[r2SCAN meta-GGA] Y₂ScInS₆ in R3, rhombohedral (remark: signs depend on the cell's orientation): second-harmonic coefficient (d22) = 9.67 pm/V, second-harmonic coefficient (d33) = -7.75 pm/V, second-harmonic coefficient (d31) = 3.81 pm/V, second-harmonic coefficient (d11) = 0.35 pm/V
[r2SCAN meta-GGA] ZrSnO₄ in I-4m2, tetragonal (remark: signs depend on the cell's orientation): second-harmonic coefficient (d31) = -1.45 pm/V
[r2SCAN meta-GGA] Ag₂Al₂Se₃S in C2, monoclinic (remark: signs depend on the cell's orientation): second-harmonic coefficient (d23) = 6.99 pm/V, second-harmonic coefficient (d16) = -6.16 pm/V, second-harmonic coefficient (d14) = 5.98 pm/V, second-harmonic coefficient (d22) = -0.62 pm/V
[r2SCAN meta-GGA] wurtzite GaAs in P63mc (remark: signs depend on the cell's orientation): second-harmonic coefficient (d33) = 119 pm/V, second-harmonic coefficient (d31) = -35.0 pm/V
[r2SCAN meta-GGA] LaAg5F8 in I-4m2 (remark: signs depend on the cell's orientation): second-harmonic coefficient (d31) = -1.33 pm/V
[r2SCAN meta-GGA] Zn(IO₃)(OH) in Cc, monoclinic (remark: signs depend on the cell's orientation): second-harmonic coefficient (d33) = -3.17 pm/V, second-harmonic coefficient (d32) = -2.60 pm/V, second-harmonic coefficient (d31) = -0.97 pm/V, second-harmonic coefficient (d12) = -0.58 pm/V, second-harmonic coefficient (d11) = 0.49 pm/V, second-harmonic coefficient (d13) = 0.44 pm/V